Computed values

crystal, symmetry, system, theory, remark, result, measured
orthoferrite SmFeO3, Pnma, -, HSE06, 4f levels left out, calculated band gap Eg 3.63 eV, optical gap 2.06 eV
trigonal RhBaO6I, P312, -, HSE06+BSE, -, energy of the first bright exciton 2.407 eV, -
orthorhombic Y4C5, Pbam, zinc dissolved at low concentration, r²SCAN, it replaces C; with a chemical potential of -0.58 eV for the replaced atom, solution enthalpy referenced to the pure solute element 1.56 eV, -
tetragonal Sn4Cu3PtCa2, P-4m2, -, r²SCAN, -, ρλ along the worst axis 23.6 ×10⁻¹⁶ Ω m², -